Calculated properties

Yb<sub>2</sub>TlPb<sub>2</sub> [Cmmm] by r²SCAN => net moment per formula unit 0.00 μB
Ba<sub>2</sub>CoSi<sub>2</sub>O<sub>7</sub> [P-42<sub>1</sub>m] by r²SCAN => net moment per formula unit 0.00 μB
NbMoTaVS<sub>8</sub> [Pmmm] by GGA-PBE (remark: another spin order may be lower) => net moment per formula unit 1.36 μB
Zn<sub>2</sub>Ga<sub>2</sub>Al<sub>2</sub>As<sub>4</sub>SeS [P3m1] by HSE06 => net moment per formula unit 0.00 μB
YPb<sub>2</sub>Ge [Cmcm] by LDA => net moment per formula unit 0.00 μB
Ag16ScGa7Al8S32 [I-4] by r²SCANh => net moment per formula unit 0.00 μB
MnFePt<sub>2</sub> [I-4m2] by r²SCAN (remark: another spin order may be lower) => net moment per formula unit 0.61 μB
Ta<sub>3</sub>Au [P4/nmm] by revTPSS => net moment per formula unit 0.00 μB
CaAl [Cmcm] by r²SCAN+rVV10 => net moment per formula unit 0.00 μB
LaSnF<sub>7</sub> [P2<sub>1</sub>/c] by r²SCAN => net moment per formula unit 0.00 μB
La<sub>3</sub>PrSi<sub>4</sub>O<sub>5</sub>N<sub>6</sub> [P2<sub>1</sub>3] by r²SCAN (remark: 4f moments left out) => net moment per formula unit 0.00 μB
wurtzite-stannite CZSiS by HSE06 => net moment per formula unit 0.00 μB
FeSb (iron monoantimonide) [P6<sub>3</sub>/mmc] by AM05 (remark: other calculations of this phase find no net moment) => net moment per formula unit 1.29 μB
KCeRu<sub>2</sub>O<sub>6</sub> [P4/mmm] by GGA-PBEsol (remark: doubtful; another spin order may be lower) => net moment per formula unit 1.37 μB
Ag2NiMnO4 [P2/m] by r²SCAN+U => net moment per formula unit 0.00 μB
orthorhombic europic fluoride by HSE06+D3 => net moment per formula unit 6.0 μB
HoTi2Al4 [I4/mmm] by r²SCAN (remark: 4f moments left out) => net moment per formula unit 0.00 μB
SrCoSbO<sub>5</sub> [P2<sub>1</sub>/c] by r²SCAN => net moment per formula unit 0.00 μB
AgGeSiTe<sub>4</sub> [P2<sub>1</sub>/c] by r²SCAN+rVV10 => net moment per formula unit 0.00 μB
CaCl₄Mn [I4₁/a, tetragonal] by r²SCAN+U => net moment per formula unit 0.00 μB
Mo<sub>3</sub>Te<sub>3</sub>Br [R-3] by r²SCAN+rVV10 => net moment per formula unit 0.00 μB
Sr<sub>2</sub>AuH<sub>2</sub>I [P4mm] by r²SCAN => net moment per formula unit 0.00 μB
Ca<sub>2</sub>CoF<sub>6</sub> [Cmce] by r²SCAN (remark: another spin order may be lower) => net moment per formula unit 3.00 μB
Bi2Pa2NpHfO12 [Cm] by HSE06 (remark: the magnetic order is undecided) => net moment per formula unit 3.00 μB